Computed values

r2SCAN run on hcp Eu finished: average volume of europium atoms by Bader partitioning = 42.3 Å^3
r²SCAN+U+rVV10 run on Co1 F8 Sb2 [C2/m] finished: average volume of cobalt atoms by Bader partitioning = 9.9 Å^3, average volume of antimony atoms by Bader partitioning = 19.7 Å^3, average volume of fluorine atoms by Bader partitioning = 14.6 Å^3
r2SCAN run on C1 Co3 Nb3 [Fd-3m] finished: average volume of niobium atoms by Bader partitioning = 13.9 Å^3, average volume of cobalt atoms by Bader partitioning = 13.2 Å^3, average volume of carbon atoms by Bader partitioning = 10.8 Å^3
r²SCAN+rVV10 run on Ag1 In5 S8 [P-42m] finished: average volume of silver atoms by Bader partitioning = 22.2 Å^3, average volume of indium atoms by Bader partitioning = 18.9 Å^3, average volume of sulfur atoms by Bader partitioning = 29.4 Å^3
r2SCAN run on Al14 Ni1 [P42/mnm] finished: average volume of nickel atoms by Bader partitioning = 19.7 Å^3, average volume of aluminum atoms by Bader partitioning = 15.3 Å^3
r²SCAN+rVV10 run on BaSnAsO [P63mc] finished: average volume of barium atoms by Bader partitioning = 27.6 Å^3, average volume of tin atoms by Bader partitioning = 24.9 Å^3, average volume of arsenic atoms by Bader partitioning = 33.3 Å^3, average volume of oxygen atoms by Bader partitioning = 18.8 Å^3
r²SCAN+rVV10 run on C14H20O6 [P-1] finished: average volume of carbon atoms by Bader partitioning = 8.4 Å^3, average volume of hydrogen atoms by Bader partitioning = 6.5 Å^3, average volume of oxygen atoms by Bader partitioning = 15.7 Å^3
r2SCAN run on Ba1 F8 Re1 [P4/nmm] finished: average volume of barium atoms by Bader partitioning = 23.4 Å^3, average volume of rhenium atoms by Bader partitioning = 8.4 Å^3, average volume of fluorine atoms by Bader partitioning = 12.2 Å^3
r2SCAN run on Be2 H2 Li1 P1 [P21/m] finished: average volume of lithium atoms by Bader partitioning = 3.9 Å^3, average volume of beryllium atoms by Bader partitioning = 2.0 Å^3, average volume of phosphorus atoms by Bader partitioning = 37.6 Å^3, average volume of hydrogen atoms by Bader partitioning = 12.4 Å^3
r2SCAN run on Au2 Bi1 Ca8 [C2/m] finished: average volume of calcium atoms by Bader partitioning = 20.0 Å^3, average volume of gold atoms by Bader partitioning = 64.9 Å^3, average volume of bismuth atoms by Bader partitioning = 69.7 Å^3
r²SCAN+rVV10 run on Ag1 Ba1 Ce1 S1 Se2 [Cmcm] finished: average volume of silver atoms by Bader partitioning = 20.3 Å^3, average volume of barium atoms by Bader partitioning = 27.0 Å^3, average volume of cerium atoms by Bader partitioning = 20.4 Å^3, average volume of selenium atoms by Bader partitioning = 33.8 Å^3, average volume of sulfur atoms by Bader partitioning = 26.8 Å^3
r²SCAN+rVV10 run on Cu1 I3 [P-1] finished: average volume of copper atoms by Bader partitioning = 14.0 Å^3, average volume of iodine atoms by Bader partitioning = 40.4 Å^3
r2SCAN run on Pt8Zn2Sb [C2/m] finished: average volume of platinum atoms by Bader partitioning = 17.0 Å^3, average volume of zinc atoms by Bader partitioning = 10.0 Å^3, average volume of antimony atoms by Bader partitioning = 15.0 Å^3
r²SCAN+rVV10 run on Al1 Cs1 S3 [Cc] finished: average volume of cesium atoms by Bader partitioning = 38.7 Å^3, average volume of aluminum atoms by Bader partitioning = 5.0 Å^3, average volume of sulfur atoms by Bader partitioning = 33.2 Å^3
r²SCAN+rVV10 run on At1 Bi1 Ra1 Sr1 [R3m] finished: average volume of radium atoms by Bader partitioning = 36.8 Å^3, average volume of strontium atoms by Bader partitioning = 23.1 Å^3, average volume of bismuth atoms by Bader partitioning = 63.0 Å^3, average volume of astatine atoms by Bader partitioning = 63.3 Å^3
r²SCAN+rVV10 run on Cs3Na3PbBr8 [R-3m] finished: average volume of cesium atoms by Bader partitioning = 38.7 Å^3, average volume of sodium atoms by Bader partitioning = 10.0 Å^3, average volume of lead atoms by Bader partitioning = 25.4 Å^3, average volume of bromine atoms by Bader partitioning = 43.6 Å^3